Simulation summary

rhombohedral CaNiSi$_{2}$ (R$\bar{3}$m) was studied in HISS, where its volume of the conventional unit cell (hexagonal axes) equals 208.3 Å³ and its number of formula units Z equals 3.
trigonal BaMgCu$_{2}$Si$_{2}$ (P$\bar{3}$m1) was studied in PBEsol, where its volume of the conventional unit cell (Z = 1) equals 114.1 Å³.
Within r²SCAN, ThMnGe (P4/nmm) is found to have a volume of the conventional unit cell (Z = 2) of 129.6 Å³.
Dy4Ni3Bi8 (P-4m2) was studied in PBE, where its volume of the conventional unit cell equals 385.2 Å³ and its number of atoms in the cell equals 15.
CuInSn (P21/m) was studied in PBEsol, where its volume of the conventional unit cell equals 127.1 Å³, its number of formula units Z equals 2 and its volume per atom equals 21.18 Å³.
Within HSE12, orthorhombic Ag$_{3}$Sb (Pmmn) is found to have a volume of the conventional unit cell (8 atoms) of 157.1 Å³ and a volume per atom of 19.63 Å³.
Within r²SCAN, RaCu2S2 (Fmmm) is found to have a volume of the conventional unit cell of 458.4 Å³ and a number of atoms in the cell of 20.
tetragonal YOF (P4$_{2}$22) was studied in r²SCAN, where its volume of the conventional unit cell (12 atoms) equals 158.2 Å³.
Within PBEsol, trigonal Ag$_{2}$In$_{3}$ (P$\bar{3}$m1) is found to have a volume of the conventional unit cell (Z = 1) of 111.3 Å³.
triclinic Cu$_{3}$Nb$_{2}$O$_{8}$ (P$\bar{1}$) was studied in SevenNet-0 (machine-learned potential) (remark: not the ground state), where its volume of the conventional unit cell equals 158.9 Å³ and its number of formula units Z equals 1.
Within LDA, orthorhombic SnPtSe$_{4}$ (Imma) is found to have a volume of the conventional unit cell (Z = 4) of 577.9 Å³ and a volume per atom of 24.08 Å³.
orthorhombic MoGe$_{2}$ (Pnma) was studied in vdW-DF-cx, where its volume of the conventional unit cell equals 186.7 Å³, its number of atoms in the cell equals 12 and its volume per atom equals 15.56 Å³.
Within r²SCAN+rVV10, hexagonal KTiW$_{6}$Si$_{14}$N$_{28}$ (P$\bar{6}$) is found to have a volume of the conventional unit cell (50 atoms) of 605.0 Å³ and a volume per atom of 12.10 Å³.
tetragonal Tl$_{2}$MnF$_{4}$ (I4/mmm) was studied in N12, where its volume of the conventional unit cell (14 atoms) equals 242.4 Å³.
Within PET-OMat-S (machine-learned potential), tetragonal Ca$_{2}$CuIn (P4/mmm) is found to have a volume of the conventional unit cell of 101.8 Å³ and a number of atoms in the cell of 4.
tetragonal NiAu$_{8}$ (I4/mmm) was studied in PBEsol, where its volume of the conventional unit cell (18 atoms) equals 293.3 Å³.